DFT results

## monoclinic LiAl₂S₃I [Cm]
LDA results
remark: doubtful
orientationally averaged effective hole mass (harmonic average): 0.716 m_e

## monoclinic In₂AlP₂As [Cm]
mBJ results
orientationally averaged effective hole mass (harmonic average): 0.286 m_e